| Crystal | Symmetry | Functional | Anisotropy constant K [MJ/m³] | E_MCA [meV per magnetic atom] |
|---|---|---|---|---|
| Ba2Mn2OSe2F2 | I4/mmm | r2SCAN+SOC | 0.094 | 0.053 |